Simulation summary

We ran r²SCAN with the RPA's correction on the point defect Vac$_{O}^{0}$ in BiO$_{2}$ (C2/c) and found that its energy of a vacancy of O with the RPA's correction is 1.09 eV.